Computed values

| crystal | symmetry | method | result |
|---|---|---|---|
| Bi8Ca3Pd4 | Pbam | r²SCAN+rVV10 | N(E_F) including spin-orbit coupling 0.39 per eV per atom |
| CoS2Sb | R-3m | r²SCAN | N(E_F) including spin-orbit coupling 0.16 per eV per atom |
| DyPrS6Yb2 | P2_1/m | r²SCAN+rVV10 | N(E_F) including spin-orbit coupling 0.53 per eV per atom |
| SrPtF5 | C2/c | r²SCAN | N(E_F) including spin-orbit coupling 0.13 per eV per atom |
| BrClHPa | R3m | r²SCAN+rVV10 | N(E_F) including spin-orbit coupling 0.04 per eV per atom |
| As4HfNi2Pd2Ti2 | Pm | r²SCAN | N(E_F) including spin-orbit coupling 0.18 per eV per atom |
| Bi2NiPd | P-3m1 | r²SCAN | N(E_F) including spin-orbit coupling 0.61 per eV per atom |
| RhRu5Ta4 | C2/m | r²SCAN | N(E_F) including spin-orbit coupling 0.43 per eV per atom; cohesive energy E_c including the spin-orbit interaction 7.03 eV atom⁻¹ |